Task: estimate the r2SCAN+U result for hexagonal NiAuO2 [P63/mmc].
Answer: plasma frequency 4.11 eV, Fermi-surface rms average of vF 3.80 ×10⁵ m/s, ρ0λ product 12.6 ×10⁻¹⁶ Ω m², lowest Drude plasma frequency 3.74 eV, ħω_p (max) 4.28 eV and ρ0λ along the best axis 12.0 ×10⁻¹⁶ Ω m²

Q: What does r2SCAN give for Sc8Au2C3N3 [P-3m1]?
A: The plasma frequency is 2.71 eV, the Fermi-surface rms average of vF is 2.96 ×10⁵ m/s, the ρ0λ product is 23.0 ×10⁻¹⁶ Ω m², the lowest Drude plasma frequency is 0.54 eV, the ħω_p (max) is 3.29 eV and the ρ0λ along the best axis is 15.7 ×10⁻¹⁶ Ω m².

Task: estimate the r2SCAN result for tetragonal VPd6Zn [P4/mmm].
Answer: plasma frequency 3.23 eV, Fermi-surface rms average of vF 3.11 ×10⁵ m/s, ρ0λ product 16.5 ×10⁻¹⁶ Ω m², lowest Drude plasma frequency 2.16 eV, ħω_p (max) 3.65 eV and ρ0λ along the best axis 13.7 ×10⁻¹⁶ Ω m²

Q: What does r2SCAN give for monoclinic Hf2Nb4Al3C3 [C2/c]?
A: The plasma frequency is 3.03 eV, the Fermi-surface rms average of vF is 4.02 ×10⁵ m/s, the ρ0λ product is 23.2 ×10⁻¹⁶ Ω m², the lowest Drude plasma frequency is 2.00 eV, the ħω_p (max) is 3.51 eV and the ρ0λ along the best axis is 18.4 ×10⁻¹⁶ Ω m².